First-principles data

SevenNet-l3i5 (machine-learned potential) predicts that SrReF6 [R-3] has a unit cell volume (hexagonal axes) of 490.1 Å³ and a number of atoms in the cell of 24. SevenNet-0 (machine-learned potential) gives Ge2ZrTiO6 [R3m] a cell volume V (hexagonal axes) of 415.0 Å³ and a number of formula units Z of 3.